Task: estimate the DFT-r2SCAN result for fcc palladium.
Answer: unit cell volume (4 atoms) 59.83 Å³

Task: estimate the DFT-r2SCAN result for monoclinic Ta12Na3O31 in Pm, No. 6.
Answer: unit cell volume 590.2 Å³ and number of atoms in the cell 46

Q: What does PET-OMat-S (machine-learned potential) give for Co2Si-type dinickel germanide?
A: The unit cell volume (Z = 4) is 142.8 Å³.

Q: What does PET-MAD-S 1.6 (machine-learned potential) give for fluorite-type PtSn2 in Fm-3m?
A: The unit cell volume (Z = 4) is 271.9 Å³.

Q: What does PBE+U give for monoclinic Mn4HoCa3O12 in Pm, No. 6?
A: The unit cell volume (20 atoms) is 220.0 Å³.

Task: estimate the DFT-PBEsol result for orthorhombic Ru4Nb3Ta in Imm2, No. 44.
Answer: unit cell volume 247.5 Å³ and number of formula units Z 2

Task: estimate the PET-OMat-S (machine-learned potential) result for Sc2InYN4 in P2/m.
Answer: unit cell volume (8 atoms) 101.7 Å³

Task: estimate the DFT-r2SCAN result for tetragonal Fe2LaSi2 in I4/mmm, No. 139.
Answer: unit cell volume (10 atoms) 171.5 Å³

Task: estimate the DFT-PBEsol result for orthorhombic PbCoGdSi2 in Fmm2, No. 42.
Answer: unit cell volume (20 atoms) 367.9 Å³

Q: What does vdW-DF2 give for AlB2-type yttrium disilicide?
A: The unit cell volume is 61.80 Å³ and the number of atoms in the cell is 3.

Task: estimate the PET-MAD-S 1.6 (machine-learned potential) result for Hg2PoTe in P4/mmm.
Answer: unit cell volume (4 atoms) 117.4 Å³

Task: estimate the DFT-HSE06 result for monoclinic VZrO4 in Pc, No. 7.
Answer: unit cell volume 127.5 Å³ and number of atoms in the cell 12

Task: estimate the DFT-r2SCAN result for cubic Cs3AuO (cesium auride oxide) in Pm-3m, No. 221.
Answer: unit cell volume (Z = 1) 196.3 Å³

Task: estimate the GAM result for orthorhombic Pb4SrSe2S3 in Immm, No. 71.
Answer: unit cell volume 604.6 Å³ and number of formula units Z 2

Task: estimate the DFT-r2SCAN result for cubic SnZr3O8 in P-43m, No. 215.
Answer: unit cell volume (12 atoms) 134.9 Å³ and volume per atom 11.24 Å³

Task: estimate the rev-vdW-DF2 result for trigonal Ge2SbGaS5 in P3m1, No. 156.
Answer: unit cell volume 186.6 Å³ and number of atoms in the cell 9